DFT results

## inverse trirutile Cr2WO6
PBEsol+DMFT results
remark: not the ground state
largest persistent d-electron local moment in the paramagnet: 2.907 Bohr magnetons
largest instantaneous d-shell magnetic moment: 3.059 Bohr magnetons

## Ti3Nb3Ge4 (space group Amm2, no. 38)
r²SCAN results
modulus of rigidity (G): 95.5 GPa
tensile modulus: 240 GPa
Poisson ratio: 0.26
D_calc: 7.26 g/cm3
bulk modulus of elasticity: 163 GPa
universal anisotropy: 0.12

## TiCu7Al5 (space group C2, no. 5), Zn incorporated on the Al sublattice (Zn_Al) (next to 6 Cu), 1 in 10
GGA-PBEsol results
ΔE_sub: 0.48 eV

## LiNpF4 (space group C2/c)
r²SCAN shifted to the HSE06 gap results
refractive index in the long-wavelength limit: 1.56
high-frequency dielectric constant: 2.45
refractive index n (λ = 589 nm): 1.58
birefringence in the long-wavelength limit: 0.037
refractive-index anisotropy at 589 nm: 0.042
Abbe number V_d: 54

## Na2MgAlF7 (space group Imma, no. 74), neutral F-site vacancy (V_F) (next to 2 Mg), 44-atom cell, from the pure elements
HSE results
ΔE_f: 6.85 eV

## Ce2TiReN6 (space group P21/c, no. 14)
r²SCAN results
average interband contribution to Im(ε) in the 800–2500 nm range: 14

## Y5Pd2Bi (space group I4/mcm, no. 140)
r²SCAN results
(ρλ)_max (worst transport axis): 35.8 ×10⁻¹⁶ Ω m²

## Fe(110) on TiO2(110) (brookite structure)
r²SCAN+rVV10 results
interfacial spacing d: 1.46 Å